Calculated properties

## P63/mmc BN(0001) on Fm-3m Mg2Sn(110), fit 2
r2SCAN+rVV10 with HSE06 band edges results
valence offset (film less substrate): -2.76 eV
conduction offset (film less substrate): 2.72 eV

## CuInW2O8 in C2/c, monoclinic
r²SCAN results
bulk modulus: 137 GPa

## BaMgAu2 in Pnma
r²SCAN results
states at Fermi level with spin-orbit coupling: 0.50 per eV per atom

## Cu2Al2SeS3 in C2, monoclinic, V_Cu
HSE06 results
transition level above valence band (0/-1): 0.16 eV
transition level below conduction band (0/-1): 2.69 eV